compound; symmetry; case; method; result
Ba3FeSb2O6; C2/m; -; r2SCAN+U; "elastic constant (C11) 156 GPa; elastic constant (C12) 48.6 GPa; elastic constant (C13) 36.8 GPa; elastic constant (C22) 140 GPa; elastic constant (C23) 34.2 GPa; elastic constant (C33) 161 GPa"
ilmenite ZnSnO3; -; -; strained cells' stresses (r2SCAN); longitudinal modulus, as AMSET was given it 234 GPa
Mg2TeSe; R3m; -; GW (G0W0@r2SCAN); "calculated least direct gap 3.54 eV; quasiparticle weight at valence top 0.79; quasiparticle weight at conduction bottom 0.82; calculated band gap with spin-orbit coupling 3.28 eV; calculated least direct gap with spin-orbit coupling 3.28 eV"
SrCaGe; Pnma; neutral Ge vacancy, Ge-rich; DFT-r2SCAN; unrelaxed formation energy 3.59 eV
BaCuP; P63/mmc; -; HSE06 with spin–orbit coupling; "undoped Seebeck coefficient with scattering by density of states (300 K) 49 μV/K; undoped Seebeck coefficient with scattering by density of states (600 K) 50 μV/K; undoped Seebeck coefficient with scattering by density of states (900 K) 44 μV/K"
Pb2ZnFeO6; R3; -; r2SCAN+U; "nearest neighbours (Fe–O) 1.96 Å; nearest neighbours (Zn–O) 2.04 Å; nearest neighbours (Pb–O) 2.16 Å"
ScHfPt4In2; P-6m2; -; DFT-HSE06; density of states within about 0.4 eV of the Fermi level 0.433 states/eV per atom
Zr5Ru4Ga; P4/mmm; -; DFT-r2SCAN; "states at the Fermi level per eV per atom of its element (Zr 4d) 0.47; states at the Fermi level per eV per atom of its element (Ru 4d) 0.47; states at the Fermi level per eV per atom of its element (Ga 4s) 0.090; states at the Fermi level per eV per atom of its element (Ga 4p) 0.14"
TiCuAl6; Cmmm; neutral Ti vacancy, 32-atom cell; DFT-r2SCAN; "mean outward shift of the defect site's first shell of neighbours -0.019 Å; largest shift of a host atom 0.072 Å"
La2RhPt4Sn3; P-4m2; -; DFT-r2SCAN; "reflectance (450 nm) 42 %; reflectance (550 nm) 48 %; reflectance (633 nm) 51 %; reflectance (650 nm) 52 %"
AgAuPbO2; C2/c; -; DFT-r2SCAN; calculated band gap 1.11 eV
SrZrWO6; P-31c; -; DFT-r2SCAN; "mean phonon frequency (Sr) 120 cm-1; mean phonon frequency (Zr) 214 cm-1; mean phonon frequency (W) 179 cm-1; mean phonon frequency (O) 446 cm-1"
LaMg3Ga2; C2/m; -; DFT-r2SCAN; "reflectance (450 nm) 60 %; reflectance (550 nm) 60 %; reflectance (633 nm) 59 %; reflectance (650 nm) 59 %"
Co6NiGe4; P3m1; neutral Ge vacancy (next to 10 Co), 33-atom cell, from the pure elements; PET-OMat-S (machine-learned potential); formation energy 1.41 eV
SrCuSi3; I4mm; -; r2SCAN+D3(BJ)-ATM; density of states within about 0.4 eV of the Fermi level 0.197 states/eV per atom
Bi2P4O13; C2/c; -; DFT-r2SCAN; elastic constant (C46) -5.0 GPa
Cd3BeS4; I-42m; -; DFT-HSE06; "calculated least direct gap 2.70 eV; calculated band gap with spin-orbit coupling 2.68 eV"
La2Pd4Ge3Sb; P-4m2; -; DFT-r2SCAN; "reflectance (450 nm) 38 %; reflectance (550 nm) 50 %; reflectance (633 nm) 49 %; reflectance (650 nm) 51 %"
Sc3RuAl3Sn2; P-62m; -; DFT-r2SCAN; "plasma frequency 1.78 eV; rms Fermi velocity 2.86 ×10⁵ m/s; resistivity times mean free path 47.9 ×10⁻¹⁶ Ω m²; lowest plasma frequency 1.78 eV; highest plasma frequency 1.79 eV; resistivity times mean free path along best axis 43.0 ×10⁻¹⁶ Ω m²"
CoFe2V3(PO4)6; P1; -; r2SCAN+U; "bulk over shear modulus 3.20; longitudinal sound speed 7.55 km/s; transverse sound speed 3.54 km/s; mean sound speed 3.99 km/s; Debye temperature 519 K; minimum lattice thermal conductivity 1.6 W/(m K)"
Au2AgSn; Pmmn; -; DFT-r2SCAN; "field gradient Vzz (Ag) -0.60 ×10²¹ V/m²; field gradient Vzz (Sn) -5.59 ×10²¹ V/m²; field gradient's asymmetry (Sn) 0.47"
Nb2CoSi2; C2/m; -; DFT-r2SCAN; "elastic constant (C44) 147 GPa; elastic constant (C55) 123 GPa; elastic constant (C66) 140 GPa; elastic constant (C15) 9.4 GPa; elastic constant (C25) -1.1 GPa; elastic constant (C35) 5.2 GPa"
Pm-3m TlCl(100) on Fm-3m SrS(100); -; -; r2SCAN+rVV10; "work of separation 0.26 J/m²; shortest distance across 3.04 Å; interface dipole 0.06 eV"
BeTe; F-43m; -; DFT-r2SCAN; mean longitudinal polar phonon 62 meV